monoclinic RuBiSb14Te24 [Cm, monoclinic] | r²SCAN+rVV10 | unit-cell volume 2575 Å³ | number of formula units Z 2
Pb2HfTiO6 [I4/m] | MACE-MPA-0 (machine-learned potential) | cell volume V 267.1 Å³ | number of formula units Z 2 | volume per atom 13.36 Å³
monoclinic Ni2PdCoGe4 [Pm, monoclinic] | MACE-MPA-0 (machine-learned potential) | cell volume (8 atoms) 114.1 Å³ | volume per atom 14.26 Å³
4H-zinc sulfide | MACE-MPA-0+D3(BJ) (machine-learned potential) | unit-cell volume (8 atoms) 156.0 Å³
K2PtC2 [P-3m1] | r2SCAN | volume of the conventional unit cell (5 atoms) 118.6 Å³ | volume per atom 23.72 Å³
2H-tungsten disulfide [P6_3/mmc, hexagonal] | optB88-vdW | unit cell volume (6 atoms) 110.8 Å³
hexagonal CrBeLa3S7 [P6_3, hexagonal] | r2SCAN | cell volume V 536.9 Å³ | number of atoms in the cell 24
triclinic Au3SeF [P-1, triclinic] | r²SCAN+rVV10 | unit-cell volume 1518 Å³ | number of atoms in the cell 80 | volume per atom 18.98 Å³